Simulation summary

compound & space group & functional & result \\
\hline
CoHPO3·H2O & Pc & r2SCAN+U+rVV10 & unit cell volume 194.2 Å³; number of formula units Z 2 \\
In8 Sr1 & I4/mmm & r²SCAN & cell volume V 495.7 Å³; number of atoms in the cell 18; volume per atom 27.54 Å³ \\
S2 Sn1 Te2 Ti1 & P3m1 & LDA & unit cell volume 141.3 Å³; number of atoms in the cell 6 \\
B1 lead(II) sulfide & - & LDA & unit cell volume (Z = 4) 200.7 Å³; volume per atom 25.08 Å³ \\
Al1 S2 Tl1 & I4/mcm & SG4 & cell volume V (16 atoms) 379.4 Å³ \\
Ag1 Cu1 In2 Se2 Te2 & C2 & LDA & unit-cell volume 449.6 Å³; number of formula units Z 2; volume per atom 28.10 Å³ \\
Hf2 N5 Ta1 W2 & P3m1 & LDA & unit cell volume (10 atoms) 105.7 Å³; volume per atom 10.57 Å³ \\
TaNi2Ga & Fm-3m & N12 & volume of the conventional unit cell (Z = 4) 205.8 Å³ \\
Co3 Cu4 & Imm2 & r²SCAN & volume of the unit cell 157.0 Å³; number of atoms in the cell 14; volume per atom 11.21 Å³ \\
Bi1 Br6 In1 Rb2 & Fm-3m & WC & volume of the conventional unit cell 1577 Å³; number of atoms in the cell 40 \\
Cd1 Ge1 Se2 & P4/mmm & SevenNet-0 (machine-learned potential) & conventional cell volume 92.79 Å³; number of formula units Z 1 \\
Al & Fm-3m & r²SCAN & unit cell volume 63.71 Å³; number of atoms in the cell 4 \\
C2 Ge2 Pb1 Zr3 & Cmm2 & PET-MAD-S 1.6 (machine-learned potential) & cell volume V (Z = 2) 350.2 Å³ \\
BeCdSeTe & P3m1 & PBEsol & volume of the unit cell (4 atoms) 99.92 Å³ \\
CoCu2Au3In6 & P2/m & PBE & volume of the unit cell 253.4 Å³; number of formula units Z 1; volume per atom 21.11 Å³ \\
Al1 Br6 La1 & Fm-3m & HSE06 & conventional cell volume 1267 Å³; number of atoms in the cell 32 \\
LiCd2P2 & I4/mmm & MACE-MPA-0 (machine-learned potential) & cell volume (Z = 2) 207.4 Å³; volume per atom 20.74 Å³ \\
Y5Sb2 & C2/c & r2SCAN+rVV10 & volume of the unit cell 830.8 Å³; number of formula units Z 4 \\
Ge1 O4 Si1 & Cmmm & PBE & cell volume 107.1 Å³; number of formula units Z 2 \\
Mn2(CO3)(SeO3) & Pmn21 & r2SCAN+U & cell volume V (Z = 2) 232.6 Å³; volume per atom 11.63 Å³ \\
Hg3 Mg1 Se4 & C2/m & SG4 & unit cell volume 369.2 Å³; number of formula units Z 2 \\
ZrSnS3 & Pnma & r2SCAN+rVV10 & volume of the unit cell 479.6 Å³; number of atoms in the cell 20 \\
B6 Fe1 Mg2 & Pbam & r²SCAN & unit cell volume (Z = 4) 315.0 Å³ \\
Cs2InYBrCl5 & I4mm & PET-OMat-S (machine-learned potential) & volume of the unit cell (Z = 2) 773.7 Å³ \\
Ag2 Al1 Li1 & Fm-3m & PBE+D3 & volume of the conventional unit cell 242.8 Å³; number of formula units Z 4 \\
CrB-type nickel monoboride & - & r²SCAN & cell volume V (8 atoms) 63.20 Å³; volume per atom 7.900 Å³ \\
Re2 Ta1 Ti1 & Pmmm & MS-PBEl & unit cell volume (Z = 1) 61.66 Å³; volume per atom 15.42 Å³ \\
P8 S1 Se3 & P1 & HSE06+D3(BJ) & conventional cell volume 256.3 Å³; number of formula units Z 1 \\
Co2 Ir1 O4 & C2/m & r2SCAN+U & conventional cell volume 157.6 Å³; number of atoms in the cell 14 \\
Al6 I1 Li1 Sb6 & Pmn21 & r2SCAN+rVV10 & volume of the unit cell (Z = 2) 827.7 Å³ \\
rock-salt CsF & Fm-3m & LDA & volume of the unit cell 197.8 Å³; number of atoms in the cell 8 \\
Ba3 Bi4 Sc2 & C2/m & PET-MAD-S 1.6+D3(BJ) (machine-learned potential) & cell volume (18 atoms) 701.1 Å³ \\